crystal  symmetry  case  theory  result
BaV₃O₈  C2/m, No. 12  +1% biaxial strain in the (001) plane  PBEsol+DMFT  maximum long-time d-shell magnetic moment in the paramagnetic phase 0.929 Bohr magnetons; largest instantaneous d-shell magnetic moment 1.529 Bohr magnetons
Cs₃Y₃NpSe₈  R-3m, No. 166  -  r2SCAN+rVV10  on-site magnetic moment m_Np 3.06 Bohr magnetons
quartz (silicon dioxide)  P3₂21, No. 154  +0.5% uniaxial strain along [0001]  GGA-PBEsol  strain-induced change in total energy 0.105 meV per atom; σ_uniaxial (tensile > 0) 0.454 GPa
Ca2RhCuGa  Imm2  (011) surface, ending in Ga over Rh  r²SCAN  work function φ 3.89 eV
FrP₃O₈  P-3, No. 147  -  r2SCAN shifted to the HSE06 gap  refractive index in the long-wavelength limit 1.62; electronic part of the relative permittivity (εel) 2.63; n at 589 nm 1.63; optical birefringence (λ → ∞) 0.018; Δn(589 nm) 0.019; V-number 81
Ba₂CoPtN  P4/mmm, No. 123  at 4 GPa  GGA-PBEsol  DOS near EF (about ±0.4 eV) 0.429 states/eV per atom; highest spin moment of any atom 0.720 Bohr magnetons
RbPtH₂  Cmcm, No. 63  -  r²SCAN  lowest optical phonon frequency at Γ (imaginary shown as negative) 18.99 cm⁻¹
La₃Ni₂S₆  I4/mmm, No. 139  -2.4% biaxial strain in the (001) plane  r²SCAN  (001) out-of-plane strain 1.528 %